Simulation summary

Formula	Space group	Case	Theory	Result
PbFeCl₅	C2/c	-	r2SCAN+U+rVV10	energy above hull (E_hull) 111 meV atom⁻¹; calculated density 3.28 g/cm³; formation energy with SOC -1.041 eV per atom
BaSrAuP	F4̄3m	-	r2SCAN	atomic volume 28.6 Å³/atom
Sr₂SeS	P4/mmm	-	r2SCAN+rVV10	linear pressure coefficient of E_g -41.9 meV/GPa; calculated dE_g/d ln V 2.10 eV; calculated direct band gap deformation potential ∂E_g,dir/∂ln V 2.10 eV; B 50.2 GPa
CuAu-ordered GaAlAs₂	-	Co dopant on a Ga site (CoGa), growth conditions giving the lowest defect formation energy	r2SCAN with HSE06 band edges	defect formation energy with E_F halfway between the VBM and CBM 0.97 eV
KBiSn2F8	P2/m	-	r2SCAN+rVV10	energy above hull (E_hull) 71 meV atom⁻¹; cohesive energy E_c 4.04 eV per atom; calculated density 5.46 g/cm³; formation energy with SOC -2.529 eV per atom
K₂YIO₆	Fm3̄m	-	r2SCAN	n(O 2p) per atom summed over filled states 5.0; O 2p-band center vs. VBM (occupied states) -2.12 eV
La(111) on a ZnGa₂O₄(001) substrate	-	-	r2SCAN+rVV10 with HSE06 band edges	electron injection barrier 0.86 eV
KNaS2O7	P-1	-	r2SCAN	average Bader volume of K 19.8 Å^3; average Bader volume of Na 8.5 Å^3; average Bader volume of S 3.8 Å^3; average Bader volume of O 16.7 Å^3
IrN₂	P2₁/c	-	r2SCAN	ΔH_f 0.29 eV per atom
HgPbZn₃S₃Te₂	Cm	-	optPBE-vdW	atomic volume 27.7 Å³/atom
Ta₃Mo₅	Imm2	(100)-plane biaxial strain: -1%	OFR2	density of states N(E) averaged over approximately E_F ± 0.2 eV 0.489 states/eV per atom
MgZn₇Si₄	P4̄3m	-	PET-OMat-S (machine-learned potential)	transverse sound velocity v_t of the polycrystalline aggregate 2.083 km s⁻¹; Debye temperature Θ_D from the average sound velocity 267.6 K
LaBN₂	Pnma	-	r2SCAN	calculated density 5.85 g/cm³; cohesive energy E_c 6.36 eV per atom
TaVSe₄	C2/m	-	r2SCAN+rVV10	layer thickness z_max − z_min from atomic coordinates 3.19 Å; lattice strain on going from bulk to free-standing monolayer -0.2 %; interlayer distance in the bulk crystal 6.22 Å; closest interlayer contact distance 3.62 Å
MgNi₆Sn₆	P6/mmm	-	r2SCAN	wavelength of the dip in R(λ) 400 nm; reflectivity at the dip 46 %
KNiGa₂(PO₄)₃·2H₂O	C2/c	-	r2SCAN+U	rms displacement u_rms of Ga along [100] at T = 298 K 0.076 Å; root-mean-square displacement of gallium atoms along b at 298 K 0.071 Å; rms thermal displacement of Ga atoms parallel to c at 298 K 0.072 Å; rms displacement u_rms of H along [100] at T = 298 K 0.187 Å; root-mean-square displacement of hydrogen atoms along b at 298 K 0.160 Å; rms thermal displacement of H atoms parallel to c at 298 K 0.180 Å